DFT results

[DFT (LDA)] TiPt2Se4Te2 in P-3m1, +1% uniaxial deformation along [11-20]: N(E) within ~0.2 eV of E_F = 0.501 states/eV per atom, maximum spin magnetic moment on a single atom = 0.031 μB
[HSE06 + spin-orbit coupling] BaAg2O4 in I41/a, conduction-band electrons (remark: The electrons are so heavy that they may hop rather than move in bands, which the calculation assumes): Seebeck coefficient S at T = 300 K and doping concentration 1e+18 cm⁻³ = -750 μV K⁻¹, Seebeck coefficient S at T = 300 K and doping concentration 1e+19 cm⁻³ = -552 μV K⁻¹, Seebeck coefficient S at T = 300 K and doping concentration 1e+20 cm⁻³ = -354 μV K⁻¹, Seebeck coefficient S at T = 300 K and doping concentration 1e+21 cm⁻³ = -161 μV K⁻¹
[DFT (r2SCAN)] V6GeSi in Pm-3: μ_0M_s = 0.15 T, spin polarisation at the Fermi level = -43 %
[DFT (r2SCAN)] MgRhPtIn in F-43m (remark: elastically unstable): single-crystal elastic constant C11 = 96.3 GPa, single-crystal elastic constant C12 = 186 GPa, single-crystal elastic constant C44 = 89.7 GPa
[DFT (r2SCAN)] SRO in P21/m: average second-order on-site IFC of Sr atoms = 128 N/m, average second-order on-site IFC of Ru atoms = 503 N/m, average second-order on-site IFC of O atoms = 198 N/m
[r²SCAN+rVV10] Bi24MoSb7Te48 in Cm: shear modulus = 7 GPa, elastic modulus = 20 GPa
[DFT (r2SCAN)] Sc8Ag4Ga3Sn in Pm-3m, (321) surface plane: specific surface energy = 1.36 J/m²
[DFT (r2SCAN)] PrRh2Sn4 in Pnma, tin-119 Mössbauer spectra: site-averaged isomer shift δ_IS (CaSnO3 or SnO2 reference) = 1.88 mm/s
[r²SCAN+rVV10] Y5As4Te in C2/m: L* (CIELAB colour) = 65, CIELAB red-green coordinate a* = -3, CIELAB b* = -2, C* = 3
[DFT (r2SCAN)] W2CuCS2 in P3m1: volume per atom = 14.3 Å³/atom
[hybrid DFT (HSE06)] InGaPSb in Pmm2: calculated E_g^dir = 0.628 eV
[r²SCAN+rVV10] TlNbOCl4 in Pbca: energy above the convex hull = 6 meV per atom, E_coh = 4.25 eV atom⁻¹, D_calc = 4.18 g/cm³, SOC-corrected formation energy = -1.765 eV atom⁻¹
[hybrid DFT (HSE06)] FeNbF6 in P-1: calculated band gap = 2.16 eV
[DFT (r2SCAN)] Pd5Zn in Cmmm: shear modulus = 48.5 GPa, elastic modulus = 133 GPa, Poisson's coefficient ν = 0.37, D_calc = 11.3 g/cm³, bulk modulus = 177 GPa
[r²SCAN+rVV10] Fm-3m NiO(100) on P4/nmm PbBrF(001): work per unit area to separate the interface into two free surfaces = 0.418 J/m², minimum distance across the interface d_min = 3.07 Å, interfacial dipole energy = 0.390 eV
[r²SCAN+rVV10] strontium phosphide in Ia-3, at 600 kelvin: median v_g (heat carriers) = 2.0 km s⁻¹
[HSE06 + spin-orbit coupling] CuAu-ordered Ga2AsP in P-4m2: ratio of a-axis electrical conductivity to relaxation time at 900 K without doping = 7.4e-05 ×10¹⁸ per Ω m s, undoped electrical conductivity over relaxation time along the c axis at 900 K = 8.2e-05 ×10¹⁸ per Ω m s
[r²SCAN+rVV10 shifted to the HSE06 gap] C26H24Cd2N6O14 in P-1: long-wavelength limit of the optical refractive index n_∞ = 1.72, electronic dielectric constant = 2.95, 589 nm refractive index = 1.76, optical birefringence (λ → ∞) = 0.343, 589 nm birefringence = 0.390, V-number = 19
[r²SCAN + spin-orbit coupling] Sr3MgTa2O9 in P-3m1, electrons: Seebeck coefficient S at T = 300 K and doping concentration 1e+18 cm⁻³ = -455 μV K⁻¹, Seebeck coefficient S at T = 300 K and doping concentration 1e+19 cm⁻³ = -262 μV K⁻¹, Seebeck coefficient S at T = 300 K and doping concentration 1e+20 cm⁻³ = -112 μV K⁻¹, Seebeck coefficient S at T = 300 K and doping concentration 1e+21 cm⁻³ = -58 μV K⁻¹
[DFT (r2SCAN)] ReO3-type tungsten(VI) oxide, P = 10 GPa (remark: doubtful): m_e* = 0.26 m0 [expt.: WO3 (P21/c) at ambient pressure: electron mass = 0.9 m_e (298 K, approximate value)]
[r²SCAN+rVV10] C8H4Cl2N2 in C2/c: effective hole mass along a direction 11° from the a axis = 2.0 m0, valence-band hole effective mass at an angle of 11° to the reciprocal axis c* = 3.4 m0, b-axis hole mass m_h,b = 4.4 m0
[DFT (r2SCAN)] Th6TcIn2 in P-62m: C_abs/V of a small sphere in water (400–700 nm) = 12 μm²/μm³, C_abs/V of a small sphere in water (700–1350 nm) = 3.1 μm²/μm³
[DFT (r2SCAN)] Mn2RuSi in F-43m: bare conduction-electron plasma energy E_p = 2.41 eV, lowest bulk plasmon energy = 20.24 eV, solar absorptance of an opaque sample = 46 %, T_vis of a 10 nm film = 20 %, interband ε_2 averaged over 800–2500 nm = 35
[DFT (r2SCAN)] RbNi(CN)2Cl in I4/mmm: electric field gradient V_zz at N = -5.79 ×10²¹ V/m², electric field gradient asymmetry η at the nitrogen nucleus = 0.17, absolute value of eQV_zz/h at the nitrogen nucleus = 2.86 MHz, highest zero-field quadrupole resonance frequency of the N nuclei = 2.27 MHz, electric field gradient V_zz at Cl = 8.09 ×10²¹ V/m², electric field gradient asymmetry η at the chlorine nucleus = 0.00
[r²SCAN+rVV10] Pa2InSb3 in P-4m2: real part of the dielectric function at 633 nm = 3.1, ε″(633 nm) = 25
[hybrid DFT (HSE06)] C10H11NO8Zn in P21: calculated monolayer bandgap E_g = 3.52 eV
[r²SCAN+rVV10] Y8PdTe4Se3 in R-3m: imaginary dielectric function ε_2 (interband only) at 3 eV = 4.8, imaginary dielectric function ε_2 (interband only) at 5 eV = 9.1
[hybrid DFT (HSE06)] Zr2Ni2InSb in I-42d, (101) surface plane, terminated by a half layer of Ni over ZrSb, from the bulk band edges: CBM depth below vacuum = 3.71 eV
[DFT (LDA)] CoAl2 in I4/mmm: bulk modulus B = 160 GPa
[DFT (r2SCAN)] PuPd in Pnma: imaginary dielectric function ε_2 (interband only) at 0.5 eV = 51, imaginary dielectric function ε_2 (interband only) at 0.75 eV = 42, imaginary dielectric function ε_2 (interband only) at 1 eV = 34, imaginary dielectric function ε_2 (interband only) at 1.25 eV = 29, imaginary dielectric function ε_2 (interband only) at 1.5 eV = 25, imaginary dielectric function ε_2 (interband only) at 2 eV = 19
[DFT (r2SCAN)] Mg3Ir3CuGa2 in P-62m: density of electronic states at ε_F = 0.26 per eV per atom
[DFT (r2SCAN)] Sr2LaTaO6 in P21/c: m_e* = 0.99 m0